At the a learned potential, quasi-harmonic to first order, at constant pressure, on a structure that the potential relaxed and DFT didn't level, ReRhPt in Pnma shows a heat capacity at constant pressure at 300 K by a learned potential of 72.3 J/(mol K). According to a learned potential, quasi-harmonic to first order, at constant pressure, on a structure that the potential relaxed and DFT didn't, TiNb2Ge2 in P4/mbm has a heat capacity at constant pressure at 300 K by a learned potential of 115.5 J/(mol K). According to a learned potential, quasi-harmonic to first order, at constant pressure, on a structure that the potential relaxed and DFT didn't, Tb2Rh3In in R-3m has a heat capacity at constant pressure at 300 K by a learned potential of 147.6 J/(mol K). At the a learned potential, quasi-harmonic to first order, at constant pressure, on a structure that the potential relaxed and DFT didn't level, Ca2La2Sb3 in I2_13 shows a heat capacity at constant pressure at 300 K by a learned potential of 172.9 J/(mol K). According to PET-OMat, quasi-harmonic to first order, at constant pressure (on a structure that the potential relaxed and DFT didn't), AcPO4 in Cmcm has a heat capacity at constant pressure at 300 K by a learned potential of 105.6 J/(mol K). According to a learned potential, quasi-harmonic to first order, at constant pressure, on a structure that the potential relaxed and DFT didn't, Tl2TeSe4 in Pmn2_1 has a heat capacity at constant pressure at 300 K by a learned potential of 176.4 J/(mol K). According to PET-OMAD, quasi-harmonic to first order, at constant pressure (on a structure that the potential relaxed and DFT didn't), α-ruthenium tetraphosphide (RuP4) has a heat capacity at constant pressure at 300 K by a learned potential of 102.5 J/(mol K). According to PET-OMAD, quasi-harmonic to first order, at constant pressure (on a structure that the potential relaxed and DFT didn't), MgNb2S4 in Pm has a heat capacity at constant pressure at 300 K by a learned potential of 154.0 J/(mol K). According to PET-OMAD, quasi-harmonic to first order, at constant pressure (on a structure that the potential relaxed and DFT didn't), Ba3Hf2Ta2O12 in P-4m2 has a heat capacity at constant pressure at 300 K by a learned potential of 391 J/(mol K). According to PET-OMAD, quasi-harmonic to first order, at constant pressure (on a structure that the potential relaxed and DFT didn't), LiPd2Si2 in I4/mmm has a heat capacity at constant pressure at 300 K by a learned potential of 115.5 J/(mol K). According to a learned potential, quasi-harmonic to first order, at constant pressure, on a structure that the potential relaxed and DFT didn't, La4Bi3 in I-43d has a heat capacity at constant pressure at 300 K by a learned potential of 174.3 J/(mol K). According to PET-MAD, quasi-harmonic to first order, at constant pressure (on a structure that the potential relaxed and DFT didn't), ZnSO2 in P-1 has a heat capacity at constant pressure at 300 K by a learned potential of 72.0 J/(mol K).